DFT results

At the PET-OMAD-S (machine-learned potential) level, N5 Zr4 in #87 (biaxially strained by +0.8% in the (001) plane) shows a ΔE vs. the undeformed cell of 1.414 meV per atom and an average in-plane stress (tensile positive) of 2.116 GPa.
According to PET-OMat-S (machine-learned potential), Ir2 O8 Ta1 V1 in #71 (biaxially strained by -0.5% in the (001) plane) has a ΔE vs. the undeformed cell of 1.019 meV per atom and an average in-plane stress (tensile positive) of -2.906 GPa.